Simulation summary

When trigonal TaNb₂WCo₈ (P3m1, no. 156) is calculated with HISS, the volume of the unit cell (12 atoms) is 145.1 Å³.